| Crystal | Symmetry | Case | Functional | Remark | Result |
|---|---|---|---|---|---|
| MgHg4S5 | P63mc | - | SOGGA11-X | - | computed smallest valence-to-conduction band gap at the same k-point 2.712 eV |
| RbPSe6 | Pca2_1, orthorhombic | - | LDA | - | heat of formation -0.33 eV atom⁻¹ |
| ZrMoWO8 | Cm, monoclinic | -0.75% uniaxial strain along [010] | GLLB-SC | - | computed smallest valence-to-conduction band gap at the same k-point 5.072 eV |
| NaTmSe2 | R-3m, rhombohedral | - | r²SCAN | - | mean density of states in a window of roughly ±0.4 eV centred on EF 0.592 states/eV per atom; degree of spin polarisation around EF -77.85 %; largest single-site spin moment (m_max) 1.788 μ_B |
| Ho(0001) [P6_3/mmc]/Li2CN2(101) [I4/mmm] interface | - | - | r2SCAN+rVV10 | - | shortest distance across the interface 2.50 Å; interface dipole (ID) 1.93 eV |
| C21H15NS2 | P-1, triclinic | - | r2SCAN+rVV10 | - | ⟨q_Bader⟩(C) 0.00 e; ⟨q_Bader⟩(H) 0.06 e; ⟨q_Bader⟩(N) -1.25 e; ⟨q_Bader⟩(S) 0.20 e |
| TiCuAl2 | P4/mmm, tetragonal | - | mTASK | doubtful: the average over energy may be far from the value at the Fermi level itself, and can even change the other way | mean density of states in a window of roughly ±0.4 eV centred on EF 0.405 states/eV per atom |
| La3NiGa8Al2 | Pmmm | - | r²SCAN | - | Im ε_inter at ħω = 0.5 eV 32; Im ε_inter at ħω = 0.75 eV 28; Im ε_inter at ħω = 1 eV 31; Im ε_inter at ħω = 1.25 eV 31; Im ε_inter at ħω = 1.5 eV 28; Im ε_inter at ħω = 2 eV 23 |